Calculated properties

Q: What does r2SCAN+rVV10 give for LaPd2Bi2 in P21/m?
A: The energy above hull is 56 meV/atom, the cohesive energy is 4.37 eV/atom, the states at Fermi level is 0.46 per eV per atom, the unenhanced Sommerfeld coefficient is 5.40 mJ/(mol K²), the density is 10.43 g/cm³ and the formation energy with spin-orbit coupling is -0.680 eV/atom.

Task: estimate the r²SCAN result for SrZnIn2 in Cmcm.
Answer: energy above hull 91 meV/atom, cohesive energy 2.42 eV/atom, states at Fermi level 0.32 per eV per atom, unenhanced Sommerfeld coefficient 3.00 mJ/(mol K²) and density 6.11 g/cm³

Task: estimate the PET-OMat, harmonic, on a structure that the potential relaxed and DFT didn't result for SrMnWO6 in P312.
Answer: ratio of the lowest phonon gap's upper edge to its lower (1 if there is no gap) by a learned potential 1.08, zero-point energy by a learned potential 67.7 meV per atom and vibrational entropy at 298 K by a learned potential 180.0 J/(mol K)

Q: What does PET-OMAD-S (machine-learned potential) give for Sc2AsSe in No. 123?
A: The entropy at 298.15 K is 121.28 J/(mol K).